Computed values

monoclinic Ca2CrTaO6 [P21/m] was studied in r²SCAN+U, where its closest Ta–O contact distance equals 1.96 Å, its closest Cr–O contact distance equals 2.00 Å and its closest Ca–O contact distance equals 2.29 Å.
A (111)-oriented surface of cubic Ru2HfSi [Fm-3m] (terminated by half a layer of Hf over Ru) was studied in DFT-r2SCAN, where its perpendicular relaxation of the outermost hafnium atoms away from the slab's central plane equals -0.12 Å.
Within r²SCAN+rVV10, ML ZrS2 supported on Bi(01-12) is found to have a work of adhesion W_adh for rigid separation of 0.371 J m-2, a height of the monolayer above the substrate surface of 3.31 Å, a work function Φ of the contact of 4.26 eV and a shift of the vacuum level caused by the 2D overlayer of 1.03 eV.
Within DFT-r2SCAN, monoclinic Gd4BC2Br3 [P21/m] is found to have a gadolinium 5d density of states at the Fermi energy per eV per gadolinium atom of 0.35, a gadolinium 4f density of states at the Fermi energy per eV per gadolinium atom of 0.010, a boron 2p density of states at the Fermi energy per eV per boron atom of 0.10, a carbon 2p density of states at the Fermi energy per eV per carbon atom of 0.051 and a bromine 4p density of states at the Fermi energy per eV per bromine atom of 0.022.
Within DFT-r2SCAN, rhombohedral CdZn3Se3Te [R3m] is found to have a lowest Γ-point phonon frequency excluding acoustic modes (imaginary reported as negative) of 52.47 cm-1.
C11H4Cl2F3N5O3S4 [P-1] was studied in r²SCAN+rVV10, where its closest C–H contact distance equals 1.08 Å, its closest C–N contact distance equals 1.31 Å, its closest C–F contact distance equals 1.34 Å, its minimum C–C interatomic distance equals 1.38 Å, its closest O–S contact distance equals 1.45 Å and its closest N–S contact distance equals 1.60 Å.
tetragonal La2Pt3ZnGe4 [P-4m2] was studied in DFT-r2SCAN, where its (ρλ)_max (worst transport axis) equals 34.8 ×10⁻¹⁶ Ω m².
KRhTe2 [R-3m] was studied in r²SCAN+rVV10 shifted to the HSE06 gap, where its static refractive index n(0) equals 3.52, its ε∞ equals 12.4, its refractive index at 589 nm equals 4.06, its long-wavelength birefringence equals 0.825, its refractive-index anisotropy at 589 nm equals 1.765 and its direct absorption onset at α = 1 μm⁻¹ equals 1.36 eV.
rhombohedral YAu2Zn [R-3m] was studied in DFT-r2SCAN, where its perceptual lightness L* equals 86, its a* equals -2, its b* value equals 21 and its chroma (C*ab) equals 21.
rhombohedral Au6Si [R-3] was studied in DFT-PBEsol, where its cell parameter along the c axis equals 3.005 Å, its theoretical density equals 17.05 g cm⁻³ and its average bond length from Si to its 8 closest atoms equals 2.673 Å.
Within r²SCAN+rVV10, tetragonal ScZrTaO6 [P42nm] is found to have a calculated direct gap Eg,dir of 3.930 eV.
tetragonal Ti9Zn2Ga [P4/mmm] was studied in DFT-r2SCAN, where its closest Ti–Ga contact distance equals 2.83 Å, its minimum Ti–Ti interatomic distance equals 2.83 Å and its closest Ti–Zn contact distance equals 2.83 Å.
Within DFT-r2SCAN, tetragonal NbCoNiB2 [I-4m2] is found to have an absorptive part of the interband relative permittivity at 0.5 eV of 40, an absorptive part of the interband relative permittivity at 0.75 eV of 44, an absorptive part of the interband relative permittivity at 1 eV of 34, an absorptive part of the interband relative permittivity at 1.25 eV of 26, an absorptive part of the interband relative permittivity at 1.5 eV of 29 and an absorptive part of the interband relative permittivity at 2 eV of 23.
The vanadium self-interstitial in columbite-type ZnV2O6 was studied in r²SCAN with HSE06 band edges (remark: further charges may be stable), where its no. of unpaired e⁻ (charge +5) equals 0.00, its no. of unpaired e⁻ (charge +4) equals 1, its no. of unpaired e⁻ (charge +2) equals 3, its no. of unpaired e⁻ (charge 0) equals 5 and its no. of unpaired e⁻ (charge -1) equals 4.
Within DFT-HSE06, a random substitutional alloy of Ca4BiAsO [I4/mmm] is found to have a calculated band gap of 1.64 eV.
Interstitial H in Ba5SrO6 [C2/m] was studied in DFT-HSE06, where its charge-state transition level (1+/1−) referenced to the VBM equals 2.82 eV and its charge-state transition level (1+/1−) under the CBM equals 0.66 eV.
Cs2LiHg3F12 [R-3] was studied in DFT-r2SCAN, where its absolute value of the spin moment μS at the Hg site (SOC included) equals 0.33 μB and its absolute value of the spin moment μS at the F site (SOC included) equals 0.16 μB.
Within PBEsol, at the ground state's structure, monoclinic NaGdI4 [P2/m] is found to have an estimated EC − E_5d(Ce³⁺) of 0.74 eV.
Within DFT-r2SCAN, Ho2HfS5 [Pnma] is found to have an energy spacing of the two uppermost valence bands of 0.10 eV.
Li vacancy in Li6Nb2O7 [P-1] (site 2i at 0.26 0.12 0.15) was studied in DFT-HSE06 (remark: By its imaginary polar vibration the perfect crystal would distort at 0 K, and these numbers are for the undistorted form), where its charge-state transition level (3+/2+) referenced to the VBM equals 0.56 eV, its charge-state transition level (3+/2+) under the CBM equals 0.72 eV, its charge-state transition level (2+/1+) referenced to the VBM equals 0.57 eV and its charge-state transition level (2+/1+) under the CBM equals 0.72 eV.
Within r²SCAN+U, monoclinic MnP4O12 [P21/c] is found to have a TC of 15 K, a mean-field critical temperature of 24 K, an asymptotic Curie temperature of 24 K, a magnon bandwidth of 8.1 meV, a spin wave stiffness D of 17 meV Å² and an exchange stiffness of 0.10 pJ/m.
Within DFT-r2SCAN, trigonal Y2Pd12Ga7 [P-3] is found to have a (ρλ)_max (worst transport axis) of 21.2 ×10⁻¹⁶ Ω m².
Within DFT-r2SCAN, cubic K2VMnF6 [Fm-3m] is found to have a lowest Γ-point phonon frequency excluding acoustic modes (imaginary reported as negative) of -42.20 cm-1.
Within DFT-r2SCAN, Cr3Mn5 [Cmmm] is found to have an average net Bader charge per Cr atom of 0.13 e and an average net Bader charge per Mn atom of -0.08 e.